We ran DFT (LDA) on ZrTi2SnS8 [C2/m, #12] and found that its cell volume (Z = 2) is 483.5 Å³.
When Pd2Ni2GeSi3 [Pm, #6] is calculated with PET-OMat-S (machine-learned potential), the cell volume is 112.4 Å³ and the number of formula units Z is 1.
We ran DFT-PBEsol on Li4BaSb2 [R-3m, #166] and found that its cell volume (hexagonal axes) is 502.8 Å³ and its number of atoms in the cell is 21.
We ran DFT-PBE on Li3TaO4 [P2/c, #13] and found that its cell volume (16 atoms) is 153.8 Å³.
We ran MEAM (force field) on CoMn [P3m1, #156] and found that its cell volume is 46.51 Å³ and its number of atoms in the cell is 4.
When NiPtBi2 [P-3m1] is calculated with DFT (r2SCAN), the cell volume is 84.60 Å³ and the number of formula units Z is 1.
When ScMnCo4 [F-43m, #216] is calculated with DFT (r2SCAN), the cell volume is 310.4 Å³ and the number of atoms in the cell is 24.
When CdHg2ZnS4 [C2, #5] is calculated with DFT-PBEsol, the cell volume (16 atoms) is 377.3 Å³.
When SrLa2TiO6 [R-3, #148] is calculated with DFT-PBEsol, the cell volume (hexagonal axes) is 434.4 Å³ and the number of atoms in the cell is 30.
We ran hybrid DFT (HSE06) on SrMgAuSi2 [I-4m2, #119] and found that its cell volume is 204.6 Å³ and its number of formula units Z is 2.
We ran DFT (r2SCAN) on KMg5Ga3 [Cmcm, #63] and found that its cell volume is 896.8 Å³, its number of atoms in the cell is 36 and its volume per atom is 24.91 Å³.
We ran DFT (r2SCAN) on FrRb2PdF5 [P4/mbm, #127] and found that its cell volume is 371.7 Å³, its number of formula units Z is 2 and its volume per atom is 20.65 Å³.
When In2Ga4As3Sb3 [P31m, #157] is calculated with DFT (r2SCAN), the cell volume is 331.6 Å³ and the number of formula units Z is 1.
We ran MACE-MPA-0 (machine-learned potential) on Ba3SrNi4Si4 [I4mm, #107] and found that its cell volume is 641.2 Å³ and its number of atoms in the cell is 24.
We ran PET-OMat-S+D3(BJ) (machine-learned potential) on CdGa4P4Se [R3m, #160] and found that its cell volume (hexagonal axes) is 647.0 Å³ and its number of formula units Z is 3.
We ran optB86b-vdW on NbTiMo4 [P3m1, #156] and found that its cell volume (6 atoms) is 95.14 Å³.
We ran HSE06+D3 on CsAs4O6F [P6/mmm, #191] and found that its cell volume is 221.0 Å³ and its number of atoms in the cell is 12.
When LiNp2F8 [C2/m, #12] is calculated with r²SCAN+U, the cell volume (22 atoms) is 330.7 Å³.
When Pb2AlNbO6 [Fm-3m, #225] is calculated with hybrid DFT (HSE06), the cell volume (40 atoms) is 479.5 Å³.
We ran SevenNet-l3i5 (machine-learned potential) on MnCu7Bi4 [Amm2, #38] (remark: doubtful: it relaxed to a cell whose proportions differ from the given one's by over 8%) and found that its cell volume (24 atoms) is 440.4 Å³.
We ran PET-OMAD-S (machine-learned potential) on Mg2ScPd2 [C2/m] and found that its cell volume is 173.3 Å³ and its number of formula units Z is 2.
We ran r²SCAN+U on Cu3Mo2O8(OH)2 [P-1, #2] and found that its cell volume is 207.9 Å³ and its number of formula units Z is 1.
We ran DFT (r2SCAN) on KLi2PS4 [I-42m, #121] and found that its cell volume is 343.7 Å³ and its number of atoms in the cell is 16.
When GaMo4O6 [P4/mbm, #127] is calculated with DFT (r2SCAN), the cell volume is 260.0 Å³ and the number of formula units Z is 2.
When EuIn2P2 [P63/mmc, #194] is calculated with r²SCAN+rVV10, the cell volume is 252.4 Å³ and the number of atoms in the cell is 10.
When Cu3Al4SbSe6 [R3, #146] is calculated with DFT (r2SCAN), the cell volume (hexagonal axes, 42 atoms) is 950.5 Å³.
We ran DFT-PBEsol on TiSn5In2O2 [I4/mmm, #139] and found that its cell volume is 446.9 Å³, its number of atoms in the cell is 20 and its volume per atom is 22.35 Å³.
We ran DFT-PBEsol on Ba3Cd4Ge2 [C2/m, #12] and found that its cell volume (18 atoms) is 539.9 Å³.
When La3Tl2Al [C2/m] is calculated with HSE03, the cell volume is 364.1 Å³ and the number of atoms in the cell is 12.
We ran HSE06+D3 on LaBP2 [I-42d, #122] and found that its cell volume is 274.2 Å³ and its number of atoms in the cell is 16.
We ran GFN1-xTB (tight binding) on AlInP2 [P-4m2] and found that its cell volume is 95.00 Å³ and its number of atoms in the cell is 4.
We ran SCAN on NaAu5 [P6/mmm, #191] and found that its cell volume (6 atoms) is 121.9 Å³.